Computed values

compound & space group & method & result \\
\hline
tetragonal K2AgAlH6 & I4/mmm, No. 139 & r2SCAN shifted to the HSE06 gap & refractive index at 589 nm (E ⊥ c) 2.35; refractive index along the c axis at 589 nm 2.33 \\
monoclinic Pb6LaO7Cl & C2/m, No. 12 & r2SCAN+rVV10 shifted to the HSE06 gap & principal refractive index at 589 nm (45° from a) 2.39; refractive index n for 589 nm light polarised at 16° to the c axis 2.40; RI at 589 nm (along b) 2.46 \\
orthorhombic PmScS3 & Pnma, No. 62 & r2SCAN shifted to the HSE06 gap & refractive index along the a axis at 589 nm 2.85; RI at 589 nm (along b) 2.76; refractive index along the c axis at 589 nm 2.78 \\
Ba2CaB6O12 & R-3 & r2SCAN shifted to the HSE06 gap & refractive index at 589 nm (E ⊥ c) 1.69; refractive index along the c axis at 589 nm 1.60 \\